First-principles data

* Mo₂O₁₃P₃ (P-1): r²SCAN+U net magnetization 0.045 T
* F₉FrTi₃ (C2/m): r²SCAN+U net magnetization 0.23 T, spin polarisation at the Fermi level 100 %
* CoNi2 (Immm): r2SCAN meta-GGA net magnetization 1.20 T, spin polarisation at the Fermi level -64 %
* F₆LiNiSc (P4₂nm): r²SCAN+U net magnetization 0.23 T
* CCrKO₇P (P2₁): r²SCAN+U net magnetization 0.16 T
* Co₅Fe₂ (C2/m): r2SCAN meta-GGA net magnetization 2.26 T, spin polarisation at the Fermi level -62 %
* CrP2O7 (C2): r²SCAN+U net magnetization 0.21 T, spin polarisation at the Fermi level 100 %
* FeRhV₂ (P4/mmm): r2SCAN meta-GGA net magnetization 0.19 T, spin polarisation at the Fermi level 17 %
* K3Pu(BO3)2 (C2/m): r2SCAN meta-GGA net magnetization 0.32 T
* CrMnMoTi (F-43m): r2SCAN meta-GGA net magnetization 0.18 T, spin polarisation at the Fermi level -72 %
* Ni₃Pt₄V (I4/mmm): r2SCAN meta-GGA net magnetization 0.23 T, spin polarisation at the Fermi level -65 %
* Co₃PtZr₂ (R-3m): r2SCAN meta-GGA net magnetization 0.46 T, spin polarisation at the Fermi level -30 %